First-principles data

cubic Co₄CuInSe₈ [F4̄3m] by hybrid DFT (HSE06) → calculated VBM–CBM gap 0.88 eV